Calculated properties

Crystal & Space group & Method & Result \\
\hline
Hf3GeO8 & P-43m & CHGNet 0.3.0 (machine-learned potential) & cell volume V (Z = 1) 130.2 Å³ \\
cubic NaPbMnH6 & F-43m & BEEF-vdW & conventional cell volume 402.6 Å³; number of atoms in the cell 36 \\
tetragonal Ag9Zn2Al & P4/mmm & DFT-r2SCAN & cell volume 198.5 Å³; number of atoms in the cell 12; volume per atom 16.54 Å³ \\
Nb2Ir3Co3 & P-6m2 & DFT-PBEsol & conventional cell volume 106.5 Å³; number of formula units Z 1; volume per atom 13.32 Å³ \\
InTi7O16 & Immm & r2SCANh & unit cell volume (Z = 2) 511.2 Å³; volume per atom 10.65 Å³ \\
orthorhombic GeC & Ama2 & optPBE-vdW & volume of the conventional unit cell (16 atoms) 271.5 Å³; volume per atom 16.97 Å³ \\
trigonal Hg3TeS2F6 & P-3m1 & r2SCAN+rVV10 & unit-cell volume 242.5 Å³; number of atoms in the cell 12 \\
tetragonal CaScTaPt2 & I-4m2 & optB88-vdW & unit cell volume 217.5 Å³; number of formula units Z 2 \\
cubic VAuNi4 & F-43m & DFT-r2SCAN & unit cell volume 286.1 Å³; number of atoms in the cell 24 \\
tetragonal Ti3W5Ir2 & P4/mmm & DFT-r2SCAN & unit cell volume 154.8 Å³; number of atoms in the cell 10; volume per atom 15.48 Å³ \\
tetragonal ZnSe & P42/mnm & DFT-r2SCAN & cell volume V (Z = 4) 191.2 Å³ \\
rhombohedral CaAuH3 & R3m & DFT-HSE06 & volume of the conventional unit cell (hexagonal axes) 193.5 Å³; number of formula units Z 3; volume per atom 12.90 Å³ \\